monoclinic Sc4PAsBi2 [P2/m, monoclinic], biaxial ε∥ = -1%, (010) plane
functional: r2SCAN+rVV10
density of states within about 0.2 eV of the Fermi level: 0.206 states/eV per atom

F-43m ScNiSb(100) on Fd-3m Si(100)
functional: r2SCAN+rVV10 with HSE06 band edges
valence offset (film less substrate): 0.338 eV
conduction offset (film less substrate): -0.417 eV

MoSSe [Cm], +0.75% biaxial strain in the (100) plane
functional: rVV10
lowest optical phonon at the zone centre (negative if imaginary): 113.7 cm⁻¹

amorphous Hf85La15 oxide
functional: r2SCAN+rVV10
remark: a learned potential made the glass
harmonic heat capacity (500 K): 0.323 J/(g K)
harmonic heat capacity (600 K): 0.333 J/(g K)

tetragonal Hf4Sb3AsBi4 [I4mm, tetragonal]
functional: revTPSS
remark: doubtful: it includes the strain energy of another functional's geometry
formation energy: -0.21 eV/atom

orthorhombic BaSrMgAsP [Cmc21, orthorhombic]
functional: r2SCAN and r2SCAN+rVV10
remark: signs depend on the cell's orientation
Pockels coefficient (r33): 3.28 pm/V
Pockels coefficient (r42): -2.05 pm/V
Pockels coefficient (r23): -1.94 pm/V
Pockels coefficient (r13): -1.42 pm/V
Pockels coefficient (r51): -0.76 pm/V

triclinic RbLiHg2Br6 [P1, triclinic]
functional: r2SCAN+rVV10
energy above hull: 66 meV/atom
cohesive energy: 2.30 eV/atom
density: 4.94 g/cm³
formation energy with spin-orbit coupling: -1.019 eV/atom

Ca2PtRuO6 [C2/m]
functional: r2SCAN
elastic constant (C11): 276 GPa
elastic constant (C12): 110 GPa
elastic constant (C13): 180 GPa
elastic constant (C22): 273 GPa
elastic constant (C23): 150 GPa
elastic constant (C33): 275 GPa

GdAgO2 [P63/mmc]
functional: r2SCAN
mean Bader charge (Ag): 0.47 e
mean Bader charge (Gd): 2.14 e
mean Bader charge (O): -1.31 e

rhombohedral TlRuO3 [R-3, rhombohedral]
functional: r2SCAN+rVV10
distance to the next valence band of its spin: 0.77 eV

TaNi2Te3 [P21/m]
functional: r2SCAN+rVV10
permittivity at 633 nm (ε1): 9.0
permittivity at 633 nm (ε2): 15

monoclinic SiTe2 [P21/c, monoclinic]
functional: r2SCAN+rVV10
electron density of states mass: 0.73 m_e
effective density of conduction states at 300 K: 1.6e+19 per cm³
distance to the next conduction band: 0.02 eV
hole mass: 0.58 m_e
hole density of states mass: 0.60 m_e
effective density of valence states at 300 K: 1.2e+19 per cm³

tetragonal SrY4Au5 [P4/mmm, tetragonal]
functional: r2SCAN
absorption of a small sphere in water (400 to 700 nm): 31 μm²/μm³
absorption of a small sphere in water (700 to 1350 nm): 6.5 μm²/μm³

PtSiS [P213]
functional: r2SCAN
shear modulus: 92.4 GPa
Young's modulus: 232 GPa
Poisson ratio: 0.26
density: 8.65 g/cm³
hydrostatic bulk modulus: 159 GPa
universal anisotropy index: 0.32

Lu2Mo3Si4 [Pnma]
functional: r2SCAN
nearest neighbours (Si–Si): 2.50 Å
nearest neighbours (Mo–Si): 2.51 Å
nearest neighbours (Lu–Si): 2.75 Å

tetragonal CdZn2STe2 [I-4m2, tetragonal], under uniaxial strain of +1.5% in the [001] direction
functional: HSE06
mean transverse strain: -0.550 %

monoclinic ordered Zr0.5Ti1.5Ni [C2/m, monoclinic]
functional: r2SCAN
volume: 15.6 Å³/atom

Pr3NbO4Cl6 [P63/m], (11-20) surface, ending in Cl (out of OCl) over Cl, Cl, Cl (out of PrCl), Pr (out of PrCl), Pr, O (out of OCl) and OCl
functional: r2SCAN
surface energy: 0.35 J/m2

SrZnTe2 [P21/c]
functional: r2SCAN
density: 4.94 g/cm³
energy above competing phases: 119 meV/atom
cohesive energy: 3.14 eV/atom

trigonal CaZn2P2 [P-3m1, trigonal], (0001) surface plane
functional: r2SCAN
surface energy: 0.57 J/m2

orthorhombic Ca2Si [Pnma, orthorhombic]
functional: r2SCAN + SOC
remark: The undoped crystal's own electrons and holes change the coefficient by 10 μV/K or more up to 10¹⁸ per cm³ at 600 K and up to 10¹⁹ at 900 K, and the second set's often at heavier doping and lower temperature too. Those values, of which some even have their sign reversed, hang on the gap, and on giving electrons and holes the same relaxation time. r2SCAN usually makes a gap too narrow. HSE06 gives these bands a gap of 0.71 eV
undoped Seebeck coefficient (a, 300 K): 574 μV/K
undoped Seebeck coefficient (a, 600 K): 286 μV/K
undoped Seebeck coefficient (a, 900 K): 139 μV/K
undoped Seebeck coefficient (b, 300 K): -896 μV/K
undoped Seebeck coefficient (b, 600 K): -506 μV/K
undoped Seebeck coefficient (b, 900 K): -372 μV/K

tetragonal PdGa4Al [I4/mcm, tetragonal]
functional: r2SCAN
mean Bader basin volume (Pd): 21.5 Å³
mean Bader basin volume (Ga): 17.5 Å³
mean Bader basin volume (Al): 9.7 Å³

cubic Ta2MnRu [Fm-3m, cubic]
functional: PET-OMat-S (machine-learned potential)
lowest optical phonon at the zone centre (negative if imaginary): 151.5 cm⁻¹

2-MnP4, selenium incorporated on the phosphorus sublattice (Se_P), 2i, frac. coords. 0.3 0.65 0.42, growth conditions minimizing the defect's E_form
functional: r2SCAN with HSE06 band edges
remark: further charges may be stable
formation energy with Fermi level at valence band top (charge +1): 0.42 eV
formation energy with Fermi level at valence band top (charge 0): 1.53 eV

orthorhombic YFe2B6 [Immm, orthorhombic]
functional: r2SCAN
mean Bader basin volume (Y): 13.0 Å³
mean Bader basin volume (Fe): 9.1 Å³
mean Bader basin volume (B): 8.2 Å³

rhombohedral InSbTe2 [R3m, rhombohedral]
functional: r2SCAN + SOC
remark: The undoped crystal's own electrons and holes change the coefficient by 10 μV/K or more up to 10²⁰ per cm³ at 300 K, up to 10²⁰ at 600 K and up to 10²⁰ at 900 K, and the second set's often at heavier doping and lower temperature too. Those values hang on the overlap, and on giving electrons and holes the same relaxation time. r2SCAN can close a real gap. HSE06 gives these bands no gap
undoped Seebeck coefficient with scattering by density of states (300 K): -7 μV/K
undoped Seebeck coefficient with scattering by density of states (600 K): -2 μV/K

rhombohedral ScLiTe2 [R3m, rhombohedral]
functional: PET-OMAD-S+D3(BJ) (machine-learned potential)
remark: without LO-TO splitting
highest zone-center phonon frequency: 421 cm-1

cubic KLuMg6S8 [Fm-3m, cubic]
functional: r2SCAN
density: 3.28 g/cm³
energy above competing phases: 120 meV/atom
cohesive energy: 4.11 eV/atom

rhombohedral Sn3S4Se2 [R3, rhombohedral], sheet, 3 layers thick
functional: HSE06+D3
cleavage energy: 0.22 J/m2

triclinic BiFe2SnO6 [P1, triclinic]
functional: r2SCAN+U
net spin moment (with spin-orbit coupling): 1.00 μB per formula unit

cubic Ta3Fe [Pm-3n, cubic]
functional: r2SCAN
states at the Fermi level per eV per atom of its element (Ta 5d): 0.51
states at the Fermi level per eV per atom of its element (Fe 3d): 0.78

orthorhombic NbNiRuRh [Pmmm, orthorhombic]
functional: r2SCAN
wavelength (dip in reflectance): 410 nm
reflectance (dip in reflectance): 62 %